Calculated properties

Calculations on Be2Ge2P3As (No. 5) with r²SCAN yield an average volume per atom of 18 Å³ per atom.